Calculated properties

Compound  Method  Remark  Mass density of the insulator [g/cm3]  Electronic contribution to the insulator's dielectric constant
GaAs with an amorphous Y0.8Al0.2O1.5 overlayer  r²SCAN  a learned potential made the glass; this method failed its lab check  4.629  3.567